Crystal	Space group	Method	Volume of the conventional unit cell (12 atoms) [Å³]	Volume per atom [Å³]
In2BN3	P3m1	r²SCAN	149.2	12.43